Q: What does r2SCAN give for NbNiAl(031) (space group Imma, #74)?
A: The γ_surf is 2.59 J m⁻².

Q: What does r2SCAN+SOC give for ScHf2Zr3N6(010) (space group C2/m, #12) (14.4-Å-thick slab) (remark: doubtful: it includes the strain energy of another functional's geometry)?
A: The γ_surf is 3.05 J m⁻².

Task: estimate the r2SCAN result for Sr6YSc(BO3)6(14-50) (space group R-3, #148).
Answer: γ_surf 1.14 J m⁻²

Task: estimate the r2SCAN result for Cs2Hf2Ge3Ta2O16(001) (space group Cmm2, #35) (remark: may be polar).
Answer: γ_surf 0.96 J m⁻²

Q: What does r2SCAN+rVV10 give for SrLaAuTe2S(011) (space group Cmcm, #63) (terminated by Au (out of AuTe), with Te (out of AuTe) and S beneath)?
A: The γ_surf is 0.53 J m⁻².

Q: What does r2SCAN give for the (100) surface of AcAs (space group Fm-3m)?
A: The γ_surf is 0.60 J m⁻².

Task: estimate the r2SCAN+rVV10 result for famatinite InGa3As4(211).
Answer: γ_surf 0.92 J m⁻²

Q: What does r2SCAN give for Ta3GaC2(0001) (space group P6_3/mmc, #194)?
A: The γ_surf is 2.56 J m⁻².

Task: estimate the r2SCAN result for Ba2ZnO2Te(101) (space group P4/mbm, #127).
Answer: γ_surf 0.60 J m⁻²

Task: estimate the r2SCAN+U result for the (01-12) surface of Tl4Ni3PdO14 (space group R-3m) (no spin).
Answer: γ_surf 1.80 J m⁻²

Q: What does HSE03 give for TaCo3(0001) (space group P6_3/mmc, #194) (8.2-Å-thick slab) (remark: doubtful: it includes the strain energy of another functional's geometry)?
A: The γ_surf is 0.98 J m⁻².

Q: What does SOGGA give for the (11-20) surface of Pb3CdTe4 (space group R-3m) (11.2 Å film) (remark: doubtful: it includes the strain energy of another functional's geometry)?
A: The γ_surf is 0.40 J m⁻².

Q: What does mBEEF give for La5Ga2(001) (space group C2/c, #15) (8.7-Å-thick slab) (remark: doubtful: it includes the strain energy of another functional's geometry)?
A: The γ_surf is 0.72 J m⁻².

Q: What does r2SCAN give for Ba3Ag4Sn2(001) (space group C2/m, #12) (9.3-Å-thick slab)?
A: The γ_surf is 0.50 J m⁻².

Q: What does PBEsol give for the (10-10) surface of SrCaGe (space group P-62m) (20.8 Å film)?
A: The γ_surf is 0.72 J m⁻².

Task: estimate the HSE06 result for MgInSnBi(110) (space group P4mm, #99) (7.3-Å-thick slab) (remark: doubtful: it includes the strain energy of another functional's geometry).
Answer: γ_surf 0.39 J m⁻²